Simulation summary

At the r2SCAN meta-GGA level, LaZnAsO (space group R-3m) shows an electron Frohlich coupling of 0.690, an electron polaron binding of 29 meV, an electron polaron mass of 0.27 m_e, a hole Frohlich coupling of 1.00, a hole polaron binding of 42 meV and a hole polaron mass of 0.61 m_e.